Computed values

formula  space group  theory  result
Co6Bi5CsO17  C2  r2SCAN+rVV10  cell volume (Z = 4) 1801 Å³
Sc3Ni2Al4  P-6  DFT (r2SCAN)  cell volume 149.0 Å³; number of atoms in the cell 9